DFT results

- ordered Mg$_{0.5}$Cd$_{0.5}$Te (space group I-42d), point defect Sb$_{\mathrm{Te}}$: r2SCAN+rVV10, against HSE06's band edges defect's donor level, below the conduction-band bottom 2.23 eV, defect's acceptor level, above the valence-band top 0.80 eV, defect's deepest level, from the nearer band edge 0.80 eV, peak energy of the acceptor's emission 1.35 eV, defect's classical barrier to capture 1.51 eV
- TiSnO$_4$ (space group Cmmm), point defect Co$_{\mathrm{Ti}}$: r2SCAN, against HSE06's band edges defect's donor level, below the conduction-band bottom 2.73 eV, defect's acceptor level, above the valence-band top 1.47 eV, defect's deepest level, from the nearer band edge 1.47 eV
- wolframite-type gallium tantalate, point defect Li$_{\mathrm{i}}$: r2SCAN, against HSE06's band edges defect's donor level, below the conduction-band bottom 0.48 eV, defect's deepest level, from the nearer band edge 0.48 eV
- As$_2$Te$_2$S (space group R-3m), point defect Al$_{\mathrm{i}}$: a hydrogen-like model (on r2SCAN+rVV10's band mass) (remark: a hydrogen-like estimate) defect's donor level, below the conduction-band bottom 0.00 eV
- AgAu$_2$TaTe$_4$ (space group P-42m), point defect H$_{\mathrm{i}}$: r2SCAN+rVV10, against HSE06's band edges defect's donor level, below the conduction-band bottom 1.37 eV, defect's acceptor level, above the valence-band top 0.28 eV, defect's deepest level, from the nearer band edge 0.28 eV, formation energy of interstitial H⁺ at the valence-band top 1.50 eV
- La4Bi2O9 (space group P1), Pb on Bi's site: r2SCAN, against HSE06's band edges defect's donor level, below the conduction-band bottom 2.49 eV, defect's acceptor level, above the valence-band top 1.19 eV, defect's deepest level, from the nearer band edge 1.19 eV
- SnTaO$_3$ (space group C2), point defect H$_{\mathrm{i}}$: a hydrogen-like model (on r2SCAN's band mass) (remark: a hydrogen-like estimate) defect's donor level, below the conduction-band bottom 0.00 eV, defect's deepest level, from the nearer band edge 0.00 eV
- Zn$_3$TeS$_2$ (space group Cc), point defect H$_{\mathrm{i}}$: r2SCAN, against HSE06's band edges defect's donor level, below the conduction-band bottom 1.11 eV, defect's deepest level, from the nearer band edge 1.11 eV, defect's acceptor level, above the valence-band top 1.46 eV, formation energy of interstitial H⁺ at the valence-band top 0.69 eV
- CuGaGe$_2$P$_4$ (space group I-4), point defect H$_{\mathrm{i}}$: r2SCAN+rVV10, against HSE06's band edges defect's donor level, below the conduction-band bottom 0.51 eV, defect's acceptor level, above the valence-band top 0.88 eV, defect's deepest level, from the nearer band edge 0.51 eV, formation energy of interstitial H⁺ at the valence-band top 1.21 eV
- Mg$_2$HgTe$_3$ (space group Cc), point defect I$_{\mathrm{i}}$: r2SCAN+rVV10, against HSE06's band edges defect's donor level, below the conduction-band bottom 0.58 eV, defect's deepest level, from the nearer band edge 0.58 eV
- Ag2In2Se3S (space group C2), interstitial Al: a hydrogen-like model (on r2SCAN+rVV10's band mass) (remark: a hydrogen-like estimate) defect's donor level, below the conduction-band bottom 0.01 eV
- ordered Mg$_{0.5}$Cd$_{0.5}$Se (space group P-4m2), point defect As$_{\mathrm{Se}}$: r2SCAN+rVV10, against HSE06's band edges defect's donor level, below the conduction-band bottom 2.15 eV, defect's acceptor level, above the valence-band top 1.04 eV, defect's deepest level, from the nearer band edge 1.04 eV, peak of the defect's emission 1.02 eV, defect's classical barrier to capture 0.60 eV
- Mg$_{25}$Sn$_2$As$_{14}$ (space group P1), point defect H$_{\mathrm{i}}$: r2SCAN+rVV10, against HSE06's band edges defect's donor level, below the conduction-band bottom 0.73 eV, defect's acceptor level, above the valence-band top 0.47 eV, defect's deepest level, from the nearer band edge 0.47 eV, formation energy of interstitial H⁺ at the valence-band top 0.70 eV
- CdZnS2 (space group P-4m2), Cu on Zn's site: r2SCAN, against HSE06's band edges defect's donor level, below the conduction-band bottom 2.34 eV, defect's acceptor level, above the valence-band top 1.10 eV, defect's deepest level, from the nearer band edge 1.10 eV
- aluminum nitride, point defect C$_{\mathrm{N}}$: r2SCAN, against HSE06's band edges defect's donor level, below the conduction-band bottom 4.71 eV, defect's deepest level, from the nearer band edge 1.90 eV, defect's acceptor level, above the valence-band top 1.90 eV, defect's classical barrier to capture 3.65 eV, peak energy of the acceptor's emission 3.06 eV
- Cd$_5$OS$_4$ (space group I-4m2), point defect Li$_{\mathrm{Cd}}$: r2SCAN, against HSE06's band edges defect's donor level, below the conduction-band bottom 0.85 eV, defect's acceptor level, above the valence-band top 0.89 eV, defect's deepest level, from the nearer band edge 0.85 eV, peak of the defect's emission 0.37 eV, defect's classical barrier to capture 0.05 eV